{"compound": "BaNb2O6", "space_group": "C2221", "method": "r²SCAN", "vibrational entropy (50 K) [J/(mol K)]": 17.1, "vibrational entropy (100 K) [J/(mol K)]": 54.9, "vibrational entropy (200 K) [J/(mol K)]": 130.5, "vibrational entropy (298 K) [J/(mol K)]": 193.5, "vibrational entropy (600 K) [J/(mol K)]": 329.4, "vibrational entropy (1000 K) [J/(mol K)]": 438.3}
{"compound": "CaTe3O8", "space_group": "C2/c", "method": "r²SCAN", "vibrational entropy (50 K) [J/(mol K)]": 17, "vibrational entropy (100 K) [J/(mol K)]": 59, "vibrational entropy (200 K) [J/(mol K)]": 152, "vibrational entropy (298 K) [J/(mol K)]": 234, "vibrational entropy (600 K) [J/(mol K)]": 414, "vibrational entropy (1000 K) [J/(mol K)]": 559}